Simulation summary

crystal, space group, theory, result
Sc2SnC, R-3m, r²SCAN, mean Bader charge (Sc) 1.65 e; mean Bader charge (Sn) -1.06 e; mean Bader charge (C) -2.24 e
La5AgTe8, I-4, r²SCAN+rVV10, mean Bader charge (Ag) 0.32 e; mean Bader charge (La) 1.70 e; mean Bader charge (Te) -1.10 e
LiTl2TaS4, C2, r²SCAN+rVV10, mean Bader charge (Li) 0.90 e; mean Bader charge (Tl) 0.63 e; mean Bader charge (Ta) 2.08 e; mean Bader charge (S) -1.06 e
Fr2MnBr4, P21/m, r²SCAN+U+rVV10, mean Bader charge (Fr) 0.86 e; mean Bader charge (Mn) 1.27 e; mean Bader charge (Br) -0.75 e
Bi2VO5, Ama2, r²SCAN+U, mean Bader charge (Bi) 1.97 e; mean Bader charge (V) 2.10 e; mean Bader charge (O) -1.21 e
Ti2NbSe4, C2/m, r²SCAN, mean Bader charge (Ti) 1.53 e; mean Bader charge (Nb) 1.33 e; mean Bader charge (Se) -1.10 e
SrCu4Zn4, I4/m, r²SCAN, mean Bader charge (Sr) 1.40 e; mean Bader charge (Cu) -0.25 e; mean Bader charge (Zn) -0.10 e
Pt3Ge, I4/mcm, r²SCAN, mean Bader charge (Pt) -0.30 e; mean Bader charge (Ge) 0.89 e
RhPd6Ag, C2/m, r²SCAN, mean Bader charge (Rh) 0.16 e; mean Bader charge (Pd) -0.05 e; mean Bader charge (Ag) 0.14 e
Sc2Ni3Ru, R-3m, r²SCAN, mean Bader charge (Sc) 1.51 e; mean Bader charge (Ni) -0.62 e; mean Bader charge (Ru) -1.16 e
Ti2VAuC, P4/mmm, r²SCAN, mean Bader charge (Ti) 1.56 e; mean Bader charge (V) 1.15 e; mean Bader charge (Au) -2.09 e; mean Bader charge (C) -2.17 e
CaY4Sb5, Immm, r²SCAN+rVV10, mean Bader charge (Ca) 1.40 e; mean Bader charge (Y) 1.74 e; mean Bader charge (Sb) -1.67 e
Sr2YPt9, R-3m, r²SCAN, mean Bader charge (Sr) 1.38 e; mean Bader charge (Y) 1.96 e; mean Bader charge (Pt) -0.52 e
SrGa2B2O7, Cmcm, r²SCAN, mean Bader charge (Sr) 1.69 e; mean Bader charge (Ga) 1.97 e; mean Bader charge (B) 2.42 e; mean Bader charge (O) -1.50 e
LiBaSF, P4/nmm, r²SCAN, mean Bader charge (Li) 0.88 e; mean Bader charge (Ba) 1.60 e; mean Bader charge (S) -1.63 e; mean Bader charge (F) -0.85 e
KThCl5, C2/c, r²SCAN+rVV10, mean Bader charge (K) 0.89 e; mean Bader charge (Th) 2.62 e; mean Bader charge (Cl) -0.70 e